## MnSiO3 clinopyroxene, at 600 K
r²SCAN+U results
median group velocity of heat-carrying phonons along the direction of highest thermal conductivity: 2.4 km/s
median heat-carrier lifetime in the most thermally conductive direction: 0.77 ps

## ZrTe [P4/nmm, no. 129]
r²SCAN+D4 results
magnetic moment per atom: 0.00 μB per atom

## ZnTi8C4 [C2/m, no. 12]
r2SCAN meta-GGA results
g(E_F): 0.57 per eV per atom

## BiSnCaBaO6 [F-43m, no. 216], at 6 GPa
r2SCAN meta-GGA results
density of electronic states g(E) within roughly 0.2 eV on either side of the Fermi level: 0.104 states/eV per atom

## Cmce KO(111) on P-1 In4Sn3O12(001)
r²SCAN+rVV10 with HSE06 band edges results
valence band offset (film relative to the substrate): 2.01 eV
conduction band offset (film relative to the substrate): 3.46 eV

## RuY [Pm-3m, no. 221]
r2SCAN meta-GGA results
unit cell dimension a: 3.392 Å
theoretical density: 8.080 g cm⁻³
⟨d_NN⟩: 2.938 Å
shortest interatomic distance involving Ru: 2.938 Å

## ReAl [P4/nmm], (001) surface
r2SCAN meta-GGA results
surface energy per unit area: 1.86 J m⁻²

## ordered InAs0.2Sb0.8 [I-4m2, no. 119]
HISS+SOC results
calculated minimum direct band gap: 0.191 eV

## MnNiBi2O6 [C2/c, no. 15]
r²SCAN+U+rVV10 results
theoretical density: 8.99 g cm⁻³
signed distance to the hull of all other phases (positive above): -1 meV/atom

## KCoRuCl6 [C2]
r²SCAN+U+rVV10 results
effective electron mass in the a direction: 14 m0

## Zr5Bi [Cmmm]
the RPA on formation and cohesion (on r²SCAN's orbitals) results
atomisation energy per atom within the random phase approximation (RPA): 5.55 eV/atom

## ordered RuSn0.5Ge0.5 [P4/mmm, no. 123]
r2SCAN meta-GGA results
interband part of Im ε(ω) at a photon energy of 0.5 eV: 59
interband part of Im ε(ω) at a photon energy of 0.75 eV: 25
interband part of Im ε(ω) at a photon energy of 1 eV: 18
interband part of Im ε(ω) at a photon energy of 1.25 eV: 19
interband part of Im ε(ω) at a photon energy of 1.5 eV: 17
interband part of Im ε(ω) at a photon energy of 2 eV: 19